formula  space group  functional  net spin moment [μB/atom]
MgAl2Se4  R-3m, #166  DFT-PBE  0.00
CaPt2Cd  I4/mmm, #139  DFT-r2SCAN  0.00
NbSeBr  Imm2  r²SCAN+rVV10  0.00
Ti2FeCu  Fm-3m, #225  DFT-PBE  0.00
Li2TiWO6  R3  DFT-HSE06  0.00
KPdI4  Pmmm, #47  r²SCAN+rVV10  0.00
Cu2TcO3  C2/m, #12  DFT-r2SCAN  0.00
RbLiCrO4  P6_3, #173  DFT-r2SCAN  0.00
ThBeGe  P6_3/mmc, #194  DFT-r2SCAN  0.00
Li8Sr2Ga9  R-3m, #166  DFT-r2SCAN  0.00
zinc-blende beryllium polonide  F-43m, #216  r²SCAN+rVV10  0.00
K4BeSb2  R-3m, #166  r²SCAN+rVV10  0.00